{"formula": "TcO3F (technetium trioxide fluoride)", "sg": "P2_1/c, #14", "case": "electron carriers", "xc": "HSE06 + SOC", "absolute Seebeck coefficient S(T = 600 K) at doping level N = 1e+18 cm⁻³ [uV/K]": -783, "absolute Seebeck coefficient S(T = 600 K) at doping level N = 1e+19 cm⁻³ [uV/K]": -585, "absolute Seebeck coefficient S(T = 600 K) at doping level N = 1e+20 cm⁻³ [uV/K]": -387, "absolute Seebeck coefficient S(T = 600 K) at doping level N = 1e+21 cm⁻³ [uV/K]": -194}
{"formula": "Ga2GeTe", "sg": "I-42d, #122", "case": "electron carriers", "xc": "r2SCAN + SOC", "remark": "The undoped crystal's own electrons and holes change the coefficient by 10 μV/K or more up to 10¹⁸ per cm³ at 900 K, and the second set's often at heavier doping and lower temperature too. Those values hang on the gap, and on giving electrons and holes the same relaxation time. r2SCAN usually makes a gap too narrow. HSE06 gives these bands a gap of 1.00 eV", "absolute Seebeck coefficient S(T = 600 K) at doping level N = 1e+18 cm⁻³ [uV/K]": -404, "absolute Seebeck coefficient S(T = 600 K) at doping level N = 1e+19 cm⁻³ [uV/K]": -271, "absolute Seebeck coefficient S(T = 600 K) at doping level N = 1e+20 cm⁻³ [uV/K]": -154}
{"formula": "Lu2Ti2O7 (lutetium dititanate)", "sg": "C2/m, #12", "case": "hole carriers", "xc": "r2SCAN + SOC", "absolute Seebeck coefficient S(T = 600 K) at doping level N = 1e+18 cm⁻³ [uV/K]": 759, "absolute Seebeck coefficient S(T = 600 K) at doping level N = 1e+19 cm⁻³ [uV/K]": 560, "absolute Seebeck coefficient S(T = 600 K) at doping level N = 1e+20 cm⁻³ [uV/K]": 364, "absolute Seebeck coefficient S(T = 600 K) at doping level N = 1e+21 cm⁻³ [uV/K]": 182}
{"formula": "Ba3SrY2Sb2O12", "sg": "R3, #146", "case": "electron carriers", "xc": "HSE06 + SOC", "absolute Seebeck coefficient S(T = 600 K) at doping level N = 1e+18 cm⁻³ [uV/K]": -474, "absolute Seebeck coefficient S(T = 600 K) at doping level N = 1e+19 cm⁻³ [uV/K]": -280, "absolute Seebeck coefficient S(T = 600 K) at doping level N = 1e+20 cm⁻³ [uV/K]": -125, "absolute Seebeck coefficient S(T = 600 K) at doping level N = 1e+21 cm⁻³ [uV/K]": -69}
{"formula": "V2MoO8", "sg": "Cmm2, #35", "case": "electron carriers", "xc": "r2SCAN + SOC", "remark": "The undoped crystal's own electrons and holes change the coefficient by 10 μV/K or more up to 10¹⁸ per cm³ at 900 K, and the second set's often at heavier doping and lower temperature too. Those values hang on the gap, and on giving electrons and holes the same relaxation time. r2SCAN usually makes a gap too narrow. HSE06 gives these bands a gap of 2.12 eV", "absolute Seebeck coefficient S(T = 600 K) at doping level N = 1e+18 cm⁻³ [uV/K]": -677, "absolute Seebeck coefficient S(T = 600 K) at doping level N = 1e+19 cm⁻³ [uV/K]": -479, "absolute Seebeck coefficient S(T = 600 K) at doping level N = 1e+20 cm⁻³ [uV/K]": -286, "absolute Seebeck coefficient S(T = 600 K) at doping level N = 1e+21 cm⁻³ [uV/K]": -119}
{"formula": "SrLa2O4", "sg": "Cmcm, #63", "case": "electron carriers", "xc": "r2SCAN + SOC", "absolute Seebeck coefficient S(T = 600 K) at doping level N = 1e+18 cm⁻³ [uV/K]": -576, "absolute Seebeck coefficient S(T = 600 K) at doping level N = 1e+19 cm⁻³ [uV/K]": -378, "absolute Seebeck coefficient S(T = 600 K) at doping level N = 1e+20 cm⁻³ [uV/K]": -190, "absolute Seebeck coefficient S(T = 600 K) at doping level N = 1e+21 cm⁻³ [uV/K]": -58}
{"formula": "B20 PtGa", "case": "electron carriers", "xc": "HSE06 + SOC", "absolute Seebeck coefficient S(T = 600 K) at doping level N = 1e+18 cm⁻³ [uV/K]": 31, "absolute Seebeck coefficient S(T = 600 K) at doping level N = 1e+19 cm⁻³ [uV/K]": 31, "absolute Seebeck coefficient S(T = 600 K) at doping level N = 1e+20 cm⁻³ [uV/K]": 30, "absolute Seebeck coefficient S(T = 600 K) at doping level N = 1e+21 cm⁻³ [uV/K]": 20}
{"formula": "CuGeSiP3", "sg": "Cm, #8", "case": "electron carriers", "xc": "r2SCAN + SOC", "remark": "The undoped crystal's own electrons and holes change the coefficient by 10 μV/K or more up to 10²⁰ per cm³ at 300 K, up to 10²⁰ at 600 K and up to 10²⁰ at 900 K, and the second set's often at heavier doping and lower temperature too. Those values hang on the overlap, and on giving electrons and holes the same relaxation time. r2SCAN can close a real gap. HSE06 gives these bands a gap of 0.37 eV", "absolute Seebeck coefficient S(T = 600 K) at doping level N = 1e+18 cm⁻³ [uV/K]": -28, "absolute Seebeck coefficient S(T = 600 K) at doping level N = 1e+19 cm⁻³ [uV/K]": -34, "absolute Seebeck coefficient S(T = 600 K) at doping level N = 1e+20 cm⁻³ [uV/K]": -88, "absolute Seebeck coefficient S(T = 600 K) at doping level N = 1e+21 cm⁻³ [uV/K]": -79}
{"formula": "Cu2HgSiSe2S2", "sg": "C2, #5", "case": "hole carriers", "xc": "r2SCAN + SOC", "remark": "The undoped crystal's own electrons and holes change the coefficient by 10 μV/K or more up to 10¹⁸ per cm³ at 600 K and up to 10¹⁹ at 900 K, and the second set's often at heavier doping and lower temperature too. Those values, of which some even have their sign reversed, hang on the gap, and on giving electrons and holes the same relaxation time. r2SCAN usually makes a gap too narrow. HSE06 gives these bands a gap of 1.19 eV", "absolute Seebeck coefficient S(T = 600 K) at doping level N = 1e+18 cm⁻³ [uV/K]": 229, "absolute Seebeck coefficient S(T = 600 K) at doping level N = 1e+19 cm⁻³ [uV/K]": 489, "absolute Seebeck coefficient S(T = 600 K) at doping level N = 1e+20 cm⁻³ [uV/K]": 310, "absolute Seebeck coefficient S(T = 600 K) at doping level N = 1e+21 cm⁻³ [uV/K]": 158}
{"formula": "Li3Zn2SbO6", "sg": "C2/m, #12", "case": "hole carriers", "xc": "r2SCAN + SOC", "absolute Seebeck coefficient S(T = 600 K) at doping level N = 1e+18 cm⁻³ [uV/K]": 840, "absolute Seebeck coefficient S(T = 600 K) at doping level N = 1e+19 cm⁻³ [uV/K]": 642, "absolute Seebeck coefficient S(T = 600 K) at doping level N = 1e+20 cm⁻³ [uV/K]": 444, "absolute Seebeck coefficient S(T = 600 K) at doping level N = 1e+21 cm⁻³ [uV/K]": 253}
{"formula": "ZnMoN2", "sg": "P6_3mc, #186", "case": "hole carriers", "xc": "HSE06 + SOC", "absolute Seebeck coefficient S(T = 600 K) at doping level N = 1e+18 cm⁻³ [uV/K]": 368, "absolute Seebeck coefficient S(T = 600 K) at doping level N = 1e+19 cm⁻³ [uV/K]": 304, "absolute Seebeck coefficient S(T = 600 K) at doping level N = 1e+20 cm⁻³ [uV/K]": 134}
{"formula": "Ba2PdO3", "sg": "Immm, #71", "case": "hole carriers", "xc": "HSE06 + SOC", "absolute Seebeck coefficient S(T = 600 K) at doping level N = 1e+18 cm⁻³ [uV/K]": 692, "absolute Seebeck coefficient S(T = 600 K) at doping level N = 1e+19 cm⁻³ [uV/K]": 494, "absolute Seebeck coefficient S(T = 600 K) at doping level N = 1e+20 cm⁻³ [uV/K]": 296, "absolute Seebeck coefficient S(T = 600 K) at doping level N = 1e+21 cm⁻³ [uV/K]": 116}
{"formula": "ZnGaAlTeSe3", "sg": "P1", "case": "electrons", "xc": "HSE06 + SOC", "absolute Seebeck coefficient S(T = 600 K) at doping level N = 1e+18 cm⁻³ [uV/K]": -451, "absolute Seebeck coefficient S(T = 600 K) at doping level N = 1e+19 cm⁻³ [uV/K]": -272, "absolute Seebeck coefficient S(T = 600 K) at doping level N = 1e+20 cm⁻³ [uV/K]": -153, "absolute Seebeck coefficient S(T = 600 K) at doping level N = 1e+21 cm⁻³ [uV/K]": -75}
{"formula": "K2NiF4-type rubidium tetrachlorocadmate", "case": "hole carriers", "xc": "r2SCAN + SOC", "absolute Seebeck coefficient S(T = 600 K) at doping level N = 1e+18 cm⁻³ [uV/K]": 768, "absolute Seebeck coefficient S(T = 600 K) at doping level N = 1e+19 cm⁻³ [uV/K]": 570, "absolute Seebeck coefficient S(T = 600 K) at doping level N = 1e+20 cm⁻³ [uV/K]": 374, "absolute Seebeck coefficient S(T = 600 K) at doping level N = 1e+21 cm⁻³ [uV/K]": 187}
{"formula": "tetragonal rutile tin(IV) oxide", "case": "electron carriers", "xc": "HSE06 + SOC", "absolute Seebeck coefficient S(T = 600 K) at doping level N = 1e+18 cm⁻³ [uV/K]": -395, "absolute Seebeck coefficient S(T = 600 K) at doping level N = 1e+19 cm⁻³ [uV/K]": -205, "absolute Seebeck coefficient S(T = 600 K) at doping level N = 1e+20 cm⁻³ [uV/K]": -66}
{"formula": "LaP5 (lanthanum pentaphosphide)", "sg": "P2_1/m, #11", "case": "hole carriers", "xc": "r2SCAN + SOC", "remark": "The undoped crystal's own electrons and holes change the coefficient by 10 μV/K or more up to 10¹⁸ per cm³ at 300 K, up to 10¹⁹ at 600 K and up to 10²⁰ at 900 K, and the second set's often at heavier doping and lower temperature too. Those values, of which some even have their sign reversed, hang on the gap, and on giving electrons and holes the same relaxation time. r2SCAN usually makes a gap too narrow. HSE06 gives these bands a gap of 0.61 eV", "absolute Seebeck coefficient S(T = 600 K) at doping level N = 1e+18 cm⁻³ [uV/K]": -5, "absolute Seebeck coefficient S(T = 600 K) at doping level N = 1e+19 cm⁻³ [uV/K]": 234, "absolute Seebeck coefficient S(T = 600 K) at doping level N = 1e+20 cm⁻³ [uV/K]": 220, "absolute Seebeck coefficient S(T = 600 K) at doping level N = 1e+21 cm⁻³ [uV/K]": 70}